Simulation summary

RhLiKF5 (C2/c, #15) was studied in r²SCAN, where its me* (DOS) equals 9.5 m0, its effective density of states at the conduction band edge at 300 K equals 7.4e+20 cm^-3, its energy difference between the first and second conduction bands equals 0.81 eV, its hole eff. mass equals 4.6 m0, its hole density-of-states effective mass equals 14 m0 and its Nv at 300 K equals 1.4e+21 cm^-3.

ScYNa2S4 (P-3m1, #164) was studied in PET-OMat-S (machine-learned potential), where its lowest zone-center optical phonon frequency (negative if imaginary) equals 38.64 cm^-1, its isotropic average of the lattice thermal conductivity tensor at 300 K equals 3.372 W m-1 K-1, its lattice thermal conductivity κ⊥ (normal to c) at 300 K equals 4.369 W m-1 K-1, its lattice thermal conductivity parallel to c (300 K) equals 1.379 W m-1 K-1 and its average κL at 300 K (isotopically pure) equals 3.380 W m-1 K-1.

GaRh3Y3 (Cmcm, #63) was studied in r²SCAN, where its L* value equals 75, its CIELAB a* equals 4, its yellowness (b*) equals 0.00 and its chroma C* equals 4.

Within GGA-PBEsol, IrNb8 (I4/mmm, #139) is found to have an elastic stiffness coefficient c33 of 300.0 GPa, an elastic stiffness coefficient c44 of 53.52 GPa, an isotropic Poisson ratio (VRH) of 0.357, a speed of sound (longitudinal, polycrystalline) of 5.374 km/s, an aggregate shear-wave velocity VS of 2.534 km/s and an elastic-constant Debye temperature TD of 330.0 K.

SrSb2Se4 (Cmcm, #63) was studied in r2SCAN+rVV10 (remark: has imaginary modes), where its softest phonon mode frequency (negative if unstable) equals -56 cm^-1.

Within r²SCAN, Au2Ag3 (Immm, #71) is found to have a formation energy per atom of -0.07 eV atom⁻¹.

A neutral missing O atom (v_O) (site 3 of 4) in Hf3Al2Sr3O12 (R3, #146) (40-atom host supercell, chemical potentials taken from the elemental phases) was studied in vdW-DF2 (remark: doubtful: it includes the strain energy of another functional's geometry), where its defect formation energy equals 6.95 eV.

Within HSE, ZrVO4 (Pc) is found to have a formation energy per atom of -3.07 eV atom⁻¹.

Within r²SCAN, Pt2TiHfCa (I-4m2, #119) is found to have a cell volume per atom of 21.4 Å3/atom.

Within r2SCAN+rVV10, amorphous Si80Al20 oxynitride with 80% N (remark: a learned potential made the glass) is found to have a high-frequency dielectric constant of 3.79 and a static dielectric constant of 8.22.

Within r²SCAN, AlMgLa3SrO8 (Amm2, #38) (remark: signs depend on the cell's orientation) is found to have a second harmonic generation (SHG) coefficient d32 of -2.11 pm/V, a second harmonic generation (SHG) coefficient d33 of 1.93 pm/V and a second harmonic generation (SHG) coefficient d31 of -1.11 pm/V.

Within HSE, a Pd2Pt4Mg2B(101) slab (I4/mmm, #139) (18.6 Å thick) is found to have a density of states within about 0.2 eV of the Fermi energy of 0.258 states/eV per atom.

Al4Fe3Mn (P4/mmm, #123) was studied in r²SCAN, where its formation energy per atom equals -0.26 eV atom⁻¹.

Au2RhZr (I4/mmm, #139) was studied in r²SCAN, where its ε2 at 3 eV excluding the intraband (Drude) term equals 39 and its ε2 at 5 eV excluding the intraband (Drude) term equals 8.0.

Within r2SCAN+rVV10, Co(0001) on LaAlO3(11−20) (rhombohedral perovskite structure) is found to have a metal–substrate distance of 1.64 Å.

Within r2SCAN+D4, C6H2F4 (P21/c) is found to have a net magnetization of 0.00 Bohr magnetons per atom.

Within r2SCAN+rVV10, TaCu2AgSe4 (P-42m, #111) is found to have an energy above the ground-state hull of 0.0 meV/atom, a crystal binding energy relative to isolated atoms of 4.35 eV atom⁻¹, a crystal density of 6.28 g/cm3 and a ΔHf (incl. SOC) of -0.526 eV atom⁻¹.

Rh2FeZr3 (P4/mmm, #123) was studied in r2SCAN with spin–orbit coupling, where its orbital contribution to the Fe magnetic moment with spins oriented along the c axis equals 0.032 μB, its orbital contribution to the Rh magnetic moment with spins oriented along the c axis equals 0.002 μB and its mL(Rh) with spins along the a direction equals 0.008 μB.

Within r2SCAN+rVV10, SrRaPo2 (R-3m, #166) is found to have a cell volume per atom of 44.4 Å3/atom.

NaRbO6 (C2/m, #12) was studied in HSE, where its lowest zone-center optical phonon frequency (negative if imaginary) equals -97.27 cm^-1.

Within r²SCAN, URb2Cs3O6 (C2/m, #12) is found to have a resistivity × MFP, worst axis of 747 ×10⁻¹⁶ Ω m² and a spin polarization of the current of -100 %.

YLiCs2Br6 (R-3m, #166) was studied in r2SCAN+rVV10, where its energy above the ground-state hull equals 0.0 meV/atom, its crystal binding energy relative to isolated atoms equals 3.74 eV atom⁻¹ and its crystal density equals 4.20 g/cm3. In experiments on YLiCs2Br6 (elpasolite, Fm-3m), the density is 4.15 g/cm³ (single crystal, Ce-doped).

A missing O atom (v_O) in InLa3O6 (Cmc2_1, #36) (8b (0.16, 0.01, 0.27)) was studied in r2SCAN with HSE06 band edges (remark: further charges may be stable), where its (+/2+) thermodynamic transition level above the valence band edge equals 3.45 eV, its (+/2+) thermodynamic transition level below the conduction band edge equals 0.83 eV, its (0/+) thermodynamic transition level above the valence band edge equals 3.54 eV and its (0/+) thermodynamic transition level below the conduction band edge equals 0.73 eV.

Within r2SCAN+rVV10, Rb5NaAs2 (P63/mmc) is found to have an As quadrupolar coupling constant CQ (absolute value) of 18.7 MHz and a highest-frequency As NQR line of 9.36 MHz.